Computed values

Formula & Symmetry & Case & Functional & Remark & Result & expt. \\
\hline
tetragonal In$_{2}$AlP$_{2}$As & I$\bar{4}$m2 & - & DFT (LDA) & - & lowest Γ-point phonon frequency excluding acoustic modes (imaginary reported as negative) 55.52 1/cm & - \\
hexagonal LaCu$_{2}$ & P6/mmm & pressurized to 2.5 GPa & DFT-r2SCAN & - & lowest Γ-point phonon frequency excluding acoustic modes (imaginary reported as negative) 125.6 1/cm; phonon-limited basal-plane resistivity at 300 K 16.58 μΩ-cm; phonon-limited resistivity along the c axis at 300 K 27.56 μΩ-cm; electron-phonon coupling constant λ 0.466; electron mean free path at 300 K 6.153 nm & - \\
hexagonal HfTaN$_{2}$ & P$\bar{6}$m2 & - & DFT-PBEsol & - & lowest Γ-point phonon frequency excluding acoustic modes (imaginary reported as negative) 116.3 1/cm; phonon-limited basal-plane resistivity at 300 K 30.73 μΩ-cm; phonon-limited resistivity along the c axis at 300 K 13.38 μΩ-cm; electron-phonon coupling constant λ 0.418; electron mean free path at 300 K 6.807 nm & - \\
alpha-LiMgP & - & +1% [110] uniaxial strain & DFT-PBEsol & - & lowest Γ-point phonon frequency excluding acoustic modes (imaginary reported as negative) 299.8 1/cm; average high-frequency dielectric constant 7.032; n$_{avg}$ (long-wavelength limit, mean over directions) 2.652 & - \\
tetragonal CoCu$_{2}$Al & P4/mmm & - & EAM (force field) & doubtful: it relaxed to a cell whose proportions differ from the given one's by over 8% & lowest Γ-point phonon frequency excluding acoustic modes (imaginary reported as negative) 139.1 1/cm & - \\
RuNiGeSi & Pm & - & MACE-MPA-0 (machine-learned potential) & - & lowest Γ-point phonon frequency excluding acoustic modes (imaginary reported as negative) 108.5 1/cm & - \\
CdGeN2 & R3m & - & DFT (LDA) & - & lowest Γ-point phonon frequency excluding acoustic modes (imaginary reported as negative) 84.00 1/cm & - \\
hexagonal LiGaSb & P6$_{3}$/mmc & - & DFT-PBEsol & - & lowest Γ-point phonon frequency excluding acoustic modes (imaginary reported as negative) 42.61 1/cm & - \\
rhombohedral KO$_{3}$Br & R3m & pressurized to 3 GPa & DFT-PBEsol & - & lowest Γ-point phonon frequency excluding acoustic modes (imaginary reported as negative) 113.6 1/cm & - \\
α-molybdenum diboride & P6/mmm & - & DFT (LDA) & - & lowest Γ-point phonon frequency excluding acoustic modes (imaginary reported as negative) 295.4 1/cm & - \\
trigonal MgCd$_{5}$S$_{6}$ & P3m1 & keeping the MgCd$_{5}$Se$_{6}$ lattice & DFT-PBEsol & - & lowest Γ-point phonon frequency excluding acoustic modes (imaginary reported as negative) 29.46 1/cm & - \\
hexagonal molybdenum phosphide & - & -1.5% [11$\bar{2}$0] uniaxial strain & PET-OMAD-S (machine-learned potential) & - & lowest Γ-point phonon frequency excluding acoustic modes (imaginary reported as negative) 401.9 1/cm & - \\
spinel zinc thioaluminate & - & - & DFT-PBEsol & - & lowest Γ-point phonon frequency excluding acoustic modes (imaginary reported as negative) 121.6 1/cm; Tr(κ$_{L}$)/3 at 300 K 12.35 W/m-K; average κ$_{L}$ at 300 K (isotopically pure) 12.52 W/m-K & - \\
fluorite-type AuGa$_{2}$ & - & +2.4% [001] uniaxial strain & DFT-r2SCAN & - & lowest Γ-point phonon frequency excluding acoustic modes (imaginary reported as negative) 129.5 1/cm & - \\
rhombohedral cadmium chloride (CdCl$_{2}$) & R$\bar{3}$m & - & RPBE+D3 & - & lowest Γ-point phonon frequency excluding acoustic modes (imaginary reported as negative) 110.9 1/cm; average high-frequency dielectric constant 3.320; n$_{avg}$ (long-wavelength limit, mean over directions) 1.822; optical birefringence (extraordinary minus ordinary) -0.176 & refractive index 1.714 (at 589 nm, least principal value) \\
Nb2W2C3 & I4/mmm & - & SevenNet-0 (machine-learned potential) & - & lowest Γ-point phonon frequency excluding acoustic modes (imaginary reported as negative) -55.04 1/cm & - \\